DFT results

According to DFT (r2SCAN), orthorhombic Au2PtY5 in Pbam, No. 55 has an absorption of a small sphere in water (400 to 700 nm) of 24 μm²/μm³ and an absorption of a small sphere in water (700 to 1350 nm) of 6.8 μm²/μm³.
At the DFT (r2SCAN) level, Mg4Au3Sn in R-3m shows an absorption of a small sphere in water (400 to 700 nm) of 10 μm²/μm³ and an absorption of a small sphere in water (700 to 1350 nm) of 1.5 μm²/μm³.
At the r2SCAN+rVV10 level, tetragonal As4BrLa5 in I4/m, No. 87 shows an absorption of a small sphere in water (400 to 700 nm) of 9.5 μm²/μm³ and an absorption of a small sphere in water (700 to 1350 nm) of 15 μm²/μm³.
At the DFT (r2SCAN) level, cubic MnNbTaW in F-43m, No. 216 shows an absorption of a small sphere in water (400 to 700 nm) of 8.9 μm²/μm³ and an absorption of a small sphere in water (700 to 1350 nm) of 4.4 μm²/μm³.
According to r2SCAN+rVV10, monoclinic As2BaCuSn in C2/m, No. 12 has an absorption of a small sphere in water (400 to 700 nm) of 10 μm²/μm³ and an absorption of a small sphere in water (700 to 1350 nm) of 6.5 μm²/μm³.
According to DFT (r2SCAN), tetragonal Ru2SiTa in I4/mmm, No. 139 has an absorption of a small sphere in water (400 to 700 nm) of 4.9 μm²/μm³ and an absorption of a small sphere in water (700 to 1350 nm) of 3.8 μm²/μm³.
According to DFT (r2SCAN), orthorhombic AuCa2Ni in Amm2, No. 38 has an absorption of a small sphere in water (400 to 700 nm) of 23 μm²/μm³ and an absorption of a small sphere in water (700 to 1350 nm) of 6.8 μm²/μm³.
At the DFT (r2SCAN) level, monoclinic AsPd2Se3 in C2/m, No. 12 shows an absorption of a small sphere in water (400 to 700 nm) of 13 μm²/μm³ and an absorption of a small sphere in water (700 to 1350 nm) of 3.6 μm²/μm³.
According to DFT (r2SCAN), tetragonal AuGaLa2 in P4/mmm, No. 123 has an absorption of a small sphere in water (400 to 700 nm) of 21 μm²/μm³ and an absorption of a small sphere in water (700 to 1350 nm) of 4.2 μm²/μm³.
At the DFT (r2SCAN) level, monoclinic MoTa5 in C2/m, No. 12 shows an absorption of a small sphere in water (400 to 700 nm) of 14 μm²/μm³ and an absorption of a small sphere in water (700 to 1350 nm) of 5.3 μm²/μm³.
At the DFT (r2SCAN) level, tetragonal MgPd6Sb in P4/mmm, No. 123 shows an absorption of a small sphere in water (400 to 700 nm) of 15 μm²/μm³ and an absorption of a small sphere in water (700 to 1350 nm) of 3.5 μm²/μm³.
At the DFT (r2SCAN) level, cubic AlFeNiTa in F-43m, No. 216 shows an absorption of a small sphere in water (400 to 700 nm) of 8.9 μm²/μm³ and an absorption of a small sphere in water (700 to 1350 nm) of 3.0 μm²/μm³.
At the DFT (r2SCAN) level, hexagonal IrNb2V3 in P6_3/mmc, No. 194 shows an absorption of a small sphere in water (400 to 700 nm) of 10 μm²/μm³ and an absorption of a small sphere in water (700 to 1350 nm) of 3.3 μm²/μm³.
According to DFT (r2SCAN), tetragonal B4Rh4Y in P4_2/n, No. 86 has an absorption of a small sphere in water (400 to 700 nm) of 13 μm²/μm³ and an absorption of a small sphere in water (700 to 1350 nm) of 4.6 μm²/μm³.
At the DFT (r2SCAN) level, monoclinic GeLa2Ni6Zn in C2/m, No. 12 shows an absorption of a small sphere in water (400 to 700 nm) of 19 μm²/μm³ and an absorption of a small sphere in water (700 to 1350 nm) of 4.0 μm²/μm³.
According to DFT (r2SCAN), monoclinic Ca2Rh3Si5 in C2/c, No. 15 has an absorption of a small sphere in water (400 to 700 nm) of 18 μm²/μm³ and an absorption of a small sphere in water (700 to 1350 nm) of 6.0 μm²/μm³.
According to DFT (r2SCAN), tetragonal CuHfTa in P4/nmm, No. 129 has an absorption of a small sphere in water (400 to 700 nm) of 12 μm²/μm³ and an absorption of a small sphere in water (700 to 1350 nm) of 6.4 μm²/μm³.
At the DFT (r2SCAN) level, tetragonal Co2Fe2GaInTi2 in P-4m2, No. 115 shows an absorption of a small sphere in water (400 to 700 nm) of 11 μm²/μm³ and an absorption of a small sphere in water (700 to 1350 nm) of 5.6 μm²/μm³.
According to DFT (r2SCAN), 9R copper has an absorption of a small sphere in water (400 to 700 nm) of 23 μm²/μm³ and an absorption of a small sphere in water (700 to 1350 nm) of 3.2 μm²/μm³.
According to r2SCAN+rVV10, trigonal Br9Cs3Hg2Sn in P-3m1, No. 164 has an absorption of a small sphere in water (400 to 700 nm) of 8.5 μm²/μm³ and an absorption of a small sphere in water (700 to 1350 nm) of 15 μm²/μm³.
At the DFT (r2SCAN) level, monoclinic Al4Ge2Y3 in C2/m, No. 12 shows an absorption of a small sphere in water (400 to 700 nm) of 14 μm²/μm³ and an absorption of a small sphere in water (700 to 1350 nm) of 4.0 μm²/μm³.
At the DFT (r2SCAN) level, tetragonal GaHfNi6 in P4/mmm, No. 123 shows an absorption of a small sphere in water (400 to 700 nm) of 14 μm²/μm³ and an absorption of a small sphere in water (700 to 1350 nm) of 2.7 μm²/μm³.
At the DFT (r2SCAN) level, tetragonal CaCu2P2 in P4/nmm, No. 129 shows an absorption of a small sphere in water (400 to 700 nm) of 15 μm²/μm³ and an absorption of a small sphere in water (700 to 1350 nm) of 7.6 μm²/μm³.
At the DFT (r2SCAN) level, tetragonal Ni2RhTi in P4/mmm, No. 123 shows an absorption of a small sphere in water (400 to 700 nm) of 6.7 μm²/μm³ and an absorption of a small sphere in water (700 to 1350 nm) of 2.0 μm²/μm³.